Simulation summary

According to r2SCAN+rVV10, HfB$_2$(10$\bar{1}$1) deposited on ZnCl$_2$(010) (remark: this method failed a lab check: work of separation) has a work per unit area to separate the interface into two free surfaces of 1.11 J/m2.
According to DFT (r2SCAN), Ca$_3$AgGa$_2$ in #123 has an unscreened plasma frequency of 5.56 eV, an RMS Fermi velocity of 7.95 ×10⁵ m/s, a ρ$_0$ × λ of 13.3 ×10⁻¹⁶ Ω m², a lowest plasma frequency ω$_p$ of 4.99 eV, an ω$_p$,max of 5.83 eV and a ρ$_{0λ}$ along the best axis of 11.9 ×10⁻¹⁶ Ω m².
At the DFT (r2SCAN) level, V3Pt on InAlAs2(001) shows an energy per unit interface area of 1.10 J/m2.
At the r2SCAN with HSE06 band edges level, substitutional La on the Hg site in Ag$_4$HgGe$_2$S$_7$ in #9 (defect formation energy minimized over growth conditions) shows a defect formation enthalpy with the Fermi energy at midgap of 0.88 eV.
According to DFT (r2SCAN), ZnTaNbO$_6$ in #18 has a V/N of 11 A^3/atom.
At the DFT (PBEsol) level, BaZn$_2$O$_3$ in #71 shows a G-modulus of 54 GPa and an elastic modulus (E) of 143 GPa.
According to r2SCAN+rVV10, Ba4Rh in Cmce has a main component V$_{zz}$ of the EFG tensor at Rh of 3.92 ×10²¹ V/m² and an EFG asymmetry parameter η at the Rh site of 0.08.
At the DFT (r2SCAN) level, a NdOs$_2$Si$_2$(101) slab in #139 (terminated by half a plane of Nd over Os) shows an out-of-plane displacement of outer neodymium atoms (positive away from the slab centre) of -0.25 Å.
At the hybrid DFT (HSE06) level, NaLaSiO$_4$ in #62 shows a calculated bandgap energy of 6.1 eV.
At the DFT (r2SCAN) level, Ga27As26N in P1 shows a shortest Ga–N bond length of 2.05 Å and a shortest Ga–As bond length of 2.43 Å.
At the r2SCAN+rVV10 level, a Ca$_2$Pb$_2$MgSnTe$_6$(111) slab in #12 shows a surface formation energy of 0.5 J/m2.
According to DFT (r2SCAN), KUO$_3$I in #11 has an average self-force constant of K of 29 N/m, an average self-force constant of U of 667 N/m, an average self-force constant of O of 199 N/m and an average self-force constant of I of 44 N/m.
At the r2SCAN+rVV10 level, Tl$_4$PoSe$_5$ in #87 shows a real permittivity ε′ at 633 nm of -2.9 and an imaginary part of the relative permittivity at 633 nm of 28.
According to DFT (r2SCAN), Ba3GdRe2O9 in P63/mmc has a Gd spin moment magnitude (with SOC) of 6.77 μ_B and a Re spin moment magnitude (with SOC) of 0.73 μ_B.
According to rVV10, C7H4BrNS in P21 has a calculated bandgap energy of 2.3 eV.
According to DFT (r2SCAN), TiTa3Mn8 in P3m1 (remark: metallic, and in good metals electrons carry most of the heat) has a K/μ of 0.95, a v$_l$ of 5.05 km s⁻¹, a transverse sound velocity of 3.34 km s⁻¹, a Debye velocity of 3.65 km s⁻¹, a characteristic Debye temperature Θ of 449 K and a minimal lattice thermal conductivity (k$_{min}$) of 1.1 W/mK.